Within PBEsol, TiCoPd2 (P4/mmm) is found to have a unit cell volume (Z = 1) of 53.68 Å³.
CoBe8Ga (R3m) was studied in r2SCAN, where its unit cell volume (hexagonal axes, Z = 9) equals 772.2 Å³.